Crystal & Symmetry & Method & Result \\
\hline
CuNi$_{3}$Pd$_{2}$Te$_{8}$ & R3m & r²SCAN & mean Bader basin volume (Cu) 17.2 Å³; mean Bader basin volume (Ni) 12.5 Å³; mean Bader basin volume (Pd) 21.0 Å³; mean Bader basin volume (Te) 28.9 Å³ \\
Sr$_{2}$Au$_{3}$In$_{4}$Sn & P$\bar{4}$m2 & r²SCAN & mean Bader basin volume (Sr) 20.9 Å³; mean Bader basin volume (Au) 30.5 Å³; mean Bader basin volume (In) 23.9 Å³; mean Bader basin volume (Sn) 28.4 Å³ \\
Sr$_{2}$Au$_{6}$Al$_{3}$ & R$\bar{3}$c & r²SCAN & mean Bader basin volume (Sr) 18.1 Å³; mean Bader basin volume (Au) 27.3 Å³; mean Bader basin volume (Al) 8.8 Å³ \\
Sr$_{8}$Ca$_{2}$La & C2/m & r²SCAN & mean Bader basin volume (Sr) 41.9 Å³; mean Bader basin volume (Ca) 70.6 Å³; mean Bader basin volume (La) 100.8 Å³ \\
Sr$_{3}$CaO$_{4}$ & Cmmm & r²SCAN & mean Bader basin volume (Sr) 16.6 Å³; mean Bader basin volume (Ca) 12.6 Å³; mean Bader basin volume (O) 17.0 Å³ \\
CaB$_{3}$O$_{4}$(OH)$_{3}$·H$_{2}$O & P2$_{1}$/c & r²SCAN & mean Bader basin volume (Ca) 11.9 Å³; mean Bader basin volume (H) 1.7 Å³; mean Bader basin volume (B) 1.3 Å³; mean Bader basin volume (O) 14.3 Å³ \\
NaLiOsBr6 & P-31c & r²SCAN+rVV10 & mean Bader basin volume (Na) 9.5 Å³; mean Bader basin volume (Li) 3.7 Å³; mean Bader basin volume (Os) 15.5 Å³; mean Bader basin volume (Br) 35.0 Å³ \\
PbMnCr$_{2}$O$_{8}$ & C2/m & r²SCAN+U & mean Bader basin volume (Pb) 21.5 Å³; mean Bader basin volume (Mn) 9.2 Å³; mean Bader basin volume (Cr) 7.3 Å³; mean Bader basin volume (O) 16.1 Å³ \\
K4CoP2S8 & P-1 & r²SCAN+rVV10 & mean Bader basin volume (K) 21.4 Å³; mean Bader basin volume (Co) 13.9 Å³; mean Bader basin volume (P) 10.5 Å³; mean Bader basin volume (S) 32.0 Å³ \\
SrAg$_{4}$Ge$_{2}$ & Cmmm & r²SCAN & mean Bader basin volume (Sr) 19.0 Å³; mean Bader basin volume (Ag) 19.9 Å³; mean Bader basin volume (Ge) 22.0 Å³ \\
NaPb2NpBr8 & P2/m & r²SCAN+U & mean Bader basin volume (Na) 10.2 Å³; mean Bader basin volume (Pb) 25.8 Å³; mean Bader basin volume (Np) 22.4 Å³; mean Bader basin volume (Br) 42.4 Å³ \\
potassium disilicate & Cc & r²SCAN & mean Bader basin volume (K) 19.4 Å³; mean Bader basin volume (Si) 2.8 Å³; mean Bader basin volume (O) 18.2 Å³ \\
Mg$_{14}$ZnCoO$_{16}$ & Pmmm & r²SCAN+U & mean Bader basin volume (Mg) 4.5 Å³; mean Bader basin volume (Zn) 8.4 Å³; mean Bader basin volume (Co) 8.8 Å³; mean Bader basin volume (O) 13.7 Å³ \\
Ta$_{2}$NbFe$_{3}$ & P4/mmm & r²SCAN & mean Bader basin volume (Ta) 14.7 Å³; mean Bader basin volume (Nb) 14.5 Å³; mean Bader basin volume (Fe) 14.2 Å³ \\
MgCrZn$_{4}$ & F$\bar{4}$3m & r²SCAN & mean Bader basin volume (Mg) 6.1 Å³; mean Bader basin volume (Cr) 16.5 Å³; mean Bader basin volume (Zn) 17.1 Å³ \\
Sc$_{7}$BCl$_{12}$ & R3 & r²SCAN & mean Bader basin volume (Sc) 11.0 Å³; mean Bader basin volume (B) 21.4 Å³; mean Bader basin volume (Cl) 28.5 Å³ \\
W$_{3}$MoTe$_{2}$Se$_{4}$S$_{2}$ & P3m1 & r²SCAN+rVV10 & mean Bader basin volume (W) 14.5 Å³; mean Bader basin volume (Mo) 13.9 Å³; mean Bader basin volume (Te) 27.2 Å³; mean Bader basin volume (Se) 24.2 Å³; mean Bader basin volume (S) 22.4 Å³ \\
YPdAs & P63mc & r²SCAN & mean Bader basin volume (Y) 15.1 Å³; mean Bader basin volume (Pd) 21.3 Å³; mean Bader basin volume (As) 23.3 Å³ \\
FeCoRh$_{2}$ & P4/mmm & r²SCAN & mean Bader basin volume (Fe) 10.2 Å³; mean Bader basin volume (Co) 10.5 Å³; mean Bader basin volume (Rh) 16.0 Å³ \\
BaAcSbTe & R3m & r²SCAN+rVV10 & mean Bader basin volume (Ba) 29.9 Å³; mean Bader basin volume (Ac) 28.7 Å³; mean Bader basin volume (Sb) 53.1 Å³; mean Bader basin volume (Te) 52.6 Å³ \\
Sn$_{5}$GeSe$_{6}$ & C2/m & r²SCAN+rVV10 & mean Bader basin volume (Sn) 23.3 Å³; mean Bader basin volume (Ge) 19.3 Å³; mean Bader basin volume (Se) 29.4 Å³ \\
Tl$_{4}$GeCl$_{6}$ & Cc & r²SCAN+rVV10 & mean Bader basin volume (Tl) 31.8 Å³; mean Bader basin volume (Ge) 20.8 Å³; mean Bader basin volume (Cl) 29.5 Å³ \\
perovskite-type CdVO$_{3}$ & - & r²SCAN+U & mean Bader basin volume (Cd) 13.1 Å³; mean Bader basin volume (V) 6.8 Å³; mean Bader basin volume (O) 11.1 Å³ \\
CuTi2O2(PO4)2 & P21/c & r²SCAN+U & mean Bader basin volume (Cu) 9.2 Å³; mean Bader basin volume (Ti) 7.1 Å³; mean Bader basin volume (P) 2.7 Å³; mean Bader basin volume (O) 14.1 Å³ \\